{"formula": "Sc₃MoO₆", "sg": "Ia3̄", "case": "temperature: 300", "xc": "Boltzmann equation in r²SCAN", "remark": "without scattering by spins", "Tr(κ_L)/3 (r2SCAN, T = 300 K) [W/m·K]": 13.01, "minimum over directions of the lattice thermal conductivity κ_l at room temperature from r2SCAN Boltzmann transport [W/m·K]": 13.01, "κ_L,max/κ_L,min at room temperature (r2SCAN, BTE)": 1.00}